Compound & Symmetry & Case & Functional & Remark & Result \\
\hline
Co$_2$AlSi$_2$ & P-3m1 & molybdenum atom occupying a cobalt lattice site (MoCo), 5.56% Mo substitution & PBEsol+DMFT & - & largest lasting moment of a d shell in the paramagnet 0.177 μB; largest instantaneous moment of a d shell 1.675 μB \\
ordered FeS$_{0.25}$Te$_{0.75}$ & P4mm & biaxial ε$_∥$ = +1.5%, (001) plane & PBEsol+DMFT & - & largest lasting moment of a d shell in the paramagnet 1.791 μB; largest instantaneous moment of a d shell 2.341 μB; mass enhancement of the quasiparticles 3.668 \\
Zr$_3$Ti$_3$Ge$_2$As & P-62m & - & PBEsol+DMFT & - & largest lasting moment of a d shell in the paramagnet 0.090 μB; largest instantaneous moment of a d shell 1.639 μB; mass enhancement of the quasiparticles 1.105 \\
WIr2Co & P4/mmm & - & PBEsol+DMFT & - & largest lasting moment of a d shell in the paramagnet 0.249 μB; largest instantaneous moment of a d shell 1.482 μB; mass enhancement of the quasiparticles 1.220 \\
CrAu$_8$ & I4/mmm & - & PBEsol+DMFT & - & largest lasting moment of a d shell in the paramagnet 4.479 μB; largest instantaneous moment of a d shell 4.540 μB \\
MnCdZnO$_3$ & P-3m1 & - & PBEsol+DMFT & not the ground state & largest lasting moment of a d shell in the paramagnet 4.847 μB; largest instantaneous moment of a d shell 4.862 μB \\
Hf$_4$MnCu & P4/mmm & uniaxially strained by +0.5% along [100] & PBEsol+DMFT & - & largest lasting moment of a d shell in the paramagnet 0.877 μB; largest instantaneous moment of a d shell 1.996 μB; mass enhancement of the quasiparticles 1.420 \\
AuNiBi$_2$ & P-3m1 & - & PBEsol+DMFT & - & largest lasting moment of a d shell in the paramagnet 0.052 μB; largest instantaneous moment of a d shell 0.952 μB \\
Ni$_2$Ge & P-62m & - & PBEsol+DMFT & - & largest lasting moment of a d shell in the paramagnet 0.043 μB; largest instantaneous moment of a d shell 0.982 μB; mass enhancement of the quasiparticles 1.303 \\
HfTiVSe$_6$ & Cm & under uniaxial strain of +3% in the [010] direction, other dimensions fixed & PBEsol+DMFT & - & largest lasting moment of a d shell in the paramagnet 1.300 μB; largest instantaneous moment of a d shell 2.075 μB; mass enhancement of the quasiparticles 2.020 \\
LaCuMnGe2 & I-4m2 & - & PBEsol+DMFT & - & largest lasting moment of a d shell in the paramagnet 3.152 μB; largest instantaneous moment of a d shell 3.376 μB \\
V4W & R-3m & - & PBEsol+DMFT & - & largest lasting moment of a d shell in the paramagnet 0.312 μB; largest instantaneous moment of a d shell 1.904 μB; mass enhancement of the quasiparticles 1.291 \\
ZrVSe$_2$Te$_2$ & P3m1 & - & PBEsol+DMFT & - & largest lasting moment of a d shell in the paramagnet 1.472 μB; largest instantaneous moment of a d shell 2.251 μB; mass enhancement of the quasiparticles 2.489 \\
CoAgAu$_5$ & R3m & - & PBEsol+DMFT & - & largest lasting moment of a d shell in the paramagnet 1.838 μB; largest instantaneous moment of a d shell 1.951 μB \\
NbP$_2$ & C2/m & uniaxially strained by +1.2% along [010] & PBEsol+DMFT & - & largest lasting moment of a d shell in the paramagnet 0.000 μB; largest instantaneous moment of a d shell 1.696 μB; mass enhancement of the quasiparticles 1.045 \\
Ni$_6$In$_2$SnSb & Pmm2 & - & PBEsol+DMFT & - & largest lasting moment of a d shell in the paramagnet 0.089 μB; largest instantaneous moment of a d shell 0.989 μB \\
VS$_2$ & P-3m1 & - & PBEsol+DMFT & - & largest lasting moment of a d shell in the paramagnet 0.351 μB; largest instantaneous moment of a d shell 1.821 μB; mass enhancement of the quasiparticles 1.356 \\
CoPdNi$_2$ (100) surface & I-4m2 & thickness t = 7.1 Å & PBEsol+DMFT & - & largest lasting moment of a d shell in the paramagnet 1.799 μB; largest instantaneous moment of a d shell 1.936 μB \\
Ti$_2$GaN & P6$_3$/mmc & - & PBEsol+DMFT & - & largest lasting moment of a d shell in the paramagnet 0.100 μB; largest instantaneous moment of a d shell 1.548 μB; mass enhancement of the quasiparticles 1.174 \\
NiGaSn$_2$O$_6$ & R3 & - & PBEsol+DMFT & - & largest lasting moment of a d shell in the paramagnet 1.920 μB; largest instantaneous moment of a d shell 1.948 μB \\
KCr$_3$S$_5$ & C2/m & cadmium atom occupying a chromium lattice site (CdCr) (site 1 of 4), site fraction 1/12 & PBEsol+DMFT & not the ground state & largest lasting moment of a d shell in the paramagnet 3.144 μB; largest instantaneous moment of a d shell 3.351 μB \\
Ba2V3O9 & P21 & - & PBEsol+DMFT & - & largest lasting moment of a d shell in the paramagnet 0.991 μB; largest instantaneous moment of a d shell 1.576 μB \\
CsCl-type PtTi & - & under 16 GPa pressure & PBEsol+DMFT & - & largest lasting moment of a d shell in the paramagnet 0.221 μB; largest instantaneous moment of a d shell 1.609 μB; mass enhancement of the quasiparticles 1.179 \\
Co$_3$NiRu$_4$ & Im-3m & fixed Co$_3$NiMn$_4$ cell & PBEsol+DMFT & - & largest lasting moment of a d shell in the paramagnet 0.988 μB; largest instantaneous moment of a d shell 1.678 μB; mass enhancement of the quasiparticles 2.242 \\